Calculated properties

| Crystal | Space group | Case | Theory | Remark | Result | lab value |
|---|---|---|---|---|---|---|
| Ba₂Bi₃ | Immm | - | r2SCAN+rVV10 | - | barium 5d density of states at the Fermi energy per eV per barium atom 0.22; bismuth 6s density of states at the Fermi energy per eV per bismuth atom 0.039; bismuth 6p density of states at the Fermi energy per eV per bismuth atom 0.54 | - |
| La2Sn2O7 | Fd-3m | Sn 3d5/2 core level | hybrid DFT (HSE06) | - | VBM-referenced binding energy (BE) 480.68 eV | - |
| CuCoF₇ | Imma | - | r2SCAN+U | - | G 22.3 GPa; Young modulus 54.6 GPa; lateral contraction ratio ν 0.22; density ρ 3.67 g/cc; bulk modulus B 14.6 GPa; elastic anisotropy (universal index) 6.7 | - |
| SrAu₂Te₂ | P3̄m1 | - | r2SCAN+rVV10 | - | lattice vibrational free energy at 50 K 14 meV atom⁻¹; lattice vibrational free energy at 100 K 4 meV atom⁻¹; lattice vibrational free energy at 200 K -31 meV atom⁻¹; lattice vibrational free energy at 298 K -78 meV atom⁻¹; lattice vibrational free energy at 600 K -267 meV atom⁻¹; lattice vibrational free energy at 1000 K -578 meV atom⁻¹ | - |
| manganese monoboride | Cmcm | - | DFT (r2SCAN) | - | bulk modulus K 254 GPa | - |
| GdPd₂Si₂ | I4/mmm | - | DFT (r2SCAN) | - | Gd 5d orbital occupancy per atom 2.1; DOS-weighted average of E − EF over occupied Gd 5d states -2.67 eV; Gd 4f orbital occupancy per atom 7.0; DOS-weighted average of E − EF over occupied Gd 4f states -5.32 eV; Pd 4d orbital occupancy per atom 9.3; DOS-weighted average of E − EF over occupied Pd 4d states -3.89 eV | - |
| ZnAu2Cl8 | C2/c | - | r2SCAN+rVV10 | - | formation energy relative to the convex hull 0.0 meV atom⁻¹; E_coh per atom 2.54 eV/atom; density ρ 4.55 g/cc; formation energy with SOC -0.746 eV/atom | - |
| Y₂CoGa | Amm2 | - | DFT (r2SCAN) | - | site-resolved magnetic moment (Co) 1.56 μB | - |
| Pb₂HgSSe₂ | P3m1 | at the lattice parameters of Cd₂HgSSe₂ | DFT (r2SCAN) | doubtful: a control may not isolate what it is meant to, or may not be quite as described | mean distance to the closest neighbouring atom 2.706 Å; average nearest-neighbor distance at the 4-coordinate Pb site 2.816 Å | - |
| WMoRu2 | Pmmm | - | hybrid DFT (HSE06) | - | ΔEf 0.1 eV/atom | - |
| C15 ScAl₂ | - | - | DFT (r2SCAN) | - | ΔEf -0.5 eV/atom | formation enthalpy = -141.6 kJ/mol (reaction calorimetry) |
| C₁₅H₁₆O₃S | Pc | - | r2SCAN+rVV10 | - | calculated minimum direct energy gap 3.33 eV | - |